CdSe (P63/mmc); r²SCAN+rVV10; compression modulus 56 GPa; vs observed: CdSe (P63mc): bulk modulus 55 GPa
PdAgNiSn2 (P3m1); DFT-PBEsol; compression modulus 119 GPa